Calculations on Li4Pt3Bi3 (space group Imm2) with r²SCAN yield a cell volume of 388.4 Å³ and a number of formula units Z of 2.